Computed values

Crystal  Symmetry  Method  Rubidium 4p occupation number per atom  Rubidium 4p band centre (filled states only, valence band top at zero) [eV]  Potassium 3p occupation number per atom  Potassium 3p band centre (filled states only, valence band top at zero) [eV]  Scandium 3d occupation number per atom  Bromine 4p occupation number per atom
Rb2KScBr6 (rubidium potassium scandium bromide)  P21/c  r2SCAN+rVV10  6.0  -8.87  6.0  -11.64  1.5  5.6